| Formula | Space group | Functional | Elastic constant C44 [GPa] | Poisson's ratio (Hill average) | Longitudinal speed of sound in a polycrystal [km/s] | Transverse speed of sound in a polycrystal [km/s] | Elastic Debye temperature [K] |
|---|---|---|---|---|---|---|---|
| TaMo₅Rh₂ | P-4m2, tetragonal | DFT (PBEsol) | 73.02 | 0.329 | 5.931 | 2.994 | 402.9 |